DFT results

PET-OMat-S (machine-learned potential) predicts that AlAgPtRu (space group P4_2/mmc) has a cell volume of 121.3 Å³, a number of formula units Z of 2 and a volume per atom of 15.17 Å³.
MS2 predicts that InPt2Mg (space group P4/mmm) has a unit-cell volume of 64.86 Å³ and a number of formula units Z of 1.
r2SCAN meta-GGA gives Zr5Co6Zn (space group Immm) a volume of the conventional unit cell of 375.8 Å³ and a number of formula units Z of 2.
DFT (PBEsol) predicts that nickeline (nickel arsenide) (space group P6_3/mmc) has a cell volume of 55.62 Å³ and a number of atoms in the cell of 4.
SevenNet-0 (machine-learned potential) predicts that PdTa3 (space group Pm-3n) has a volume of the unit cell (Z = 2) of 140.8 Å³ and a volume per atom of 17.60 Å³.
PET-OMAD-S (machine-learned potential) gives InHf3N (space group Pm-3m) a volume of the conventional unit cell of 86.02 Å³ and a number of formula units Z of 1.
DFT (PBEsol) predicts that Sn2NiPdAg4 (space group P-4m2) has a unit cell volume (8 atoms) of 134.1 Å³.
r2SCAN meta-GGA gives SnPbRbCs (space group C2/c) a cell volume V of 1530 Å³ and a number of formula units Z of 8.
DFT-LDA predicts that InGaBi2 (space group P4/mmm) has a cell volume of 104.4 Å³ and a number of formula units Z of 1.
r2SCAN+rVV10 gives Li13AlSi2Te4 (space group P-4m2) a unit cell volume (Z = 1) of 384.8 Å³.
r2SCAN+rVV10 predicts that AuCAs (space group Pm) has a unit-cell volume of 1182 Å³, a number of atoms in the cell of 72 and a volume per atom of 16.41 Å³.
DFT (PBEsol) predicts that InZr2C MAX phase has a unit cell volume (Z = 2) of 143.5 Å³ and a volume per atom of 17.94 Å³.
r2SCAN+U predicts that Mo8ZrSc7Ba16O48 (space group I4/mmm) has a cell volume V (Z = 2) of 2214 Å³.
r2SCAN meta-GGA predicts that Nb6FeRu (space group I4/mmm) has a cell volume of 267.0 Å³ and a number of formula units Z of 2.
r2SCAN meta-GGA gives Re2Mn4Fe8Si4Bi5 (space group Cmmm) a volume of the unit cell of 753.9 Å³, a number of atoms in the cell of 46 and a volume per atom of 16.39 Å³.
r2SCAN meta-GGA predicts that TaScN2 (space group P6_3/mmc) has a volume of the conventional unit cell (Z = 2) of 85.76 Å³.
r2SCAN meta-GGA predicts that Li2AgAsTe4 (space group I-42m) has a volume of the unit cell of 485.3 Å³ and a number of formula units Z of 2.
DFT (PBEsol) predicts that Tl3LiFr2Cl6 (space group Amm2) has a cell volume (Z = 2) of 860.2 Å³.
RPBE predicts that Au2Nb (space group P6/mmm) has a unit-cell volume of 53.70 Å³ and a number of atoms in the cell of 3.
r2SCAN meta-GGA gives SnAg2SrSe4 (space group I-42m) a unit-cell volume (Z = 2) of 433.1 Å³.
DFT (PBEsol) predicts that Li2Ni3Ti (space group P4/mmm) has a conventional cell volume of 69.41 Å³ and a number of formula units Z of 1.
AM05 gives SnRhIrTi (space group I-4m2) a unit cell volume of 122.5 Å³ and a number of atoms in the cell of 8.
PET-OMat-S (machine-learned potential) gives AlIn3As3Sb (space group R3m) a volume of the conventional unit cell (hexagonal axes) of 712.9 Å³, a number of formula units Z of 3 and a volume per atom of 29.70 Å³.
r2SCAN+rVV10 gives Hf3O2S4 (space group Pnnm) a unit cell volume (Z = 2) of 319.0 Å³ and a volume per atom of 17.72 Å³.